Calculated properties

r2SCAN+SOC run on trigonal BaPa2S6 (barium protactinium sulfide) (P-31m) finished: r2SCAN gap with the coupling = 1.89 eV
r2SCAN+SOC run on BeIBr (Ima2) finished: r2SCAN gap with the coupling = 4.77 eV
r2SCAN+SOC run on monoclinic C5H6N4O (P2_1) finished: r2SCAN gap with the coupling = 2.25 eV
r2SCAN+SOC run on tetragonal Tl4HgCl4 (thallium mercury chloride) (I4/m) finished: r2SCAN gap with the coupling = 2.02 eV
r2SCAN+SOC run on Ca2Sn2Se5 (Cmc21) finished: r2SCAN gap with the coupling = 0.14 eV
r2SCAN+SOC run on Li9Mg3(PO4)4F3 (P63) finished: r2SCAN gap with the coupling = 6.55 eV